First-principles data

Ba1 Bi4 Mg5 (space group P-3m1), O replacing Bi, defect at 2d (1/3, 2/3, 0.4), optimal synthesis conditions for its formation by r²SCAN+rVV10 with HSE06 band edges → defect formation energy at mid-gap 2.22 eV